DFT results

formula & space group & method & mean distance from the Li site to its 6 nearest neighbours [Å] \\
\hline
LiCuO₂ & C2/m & DFT (PBEsol) & 2.115 \\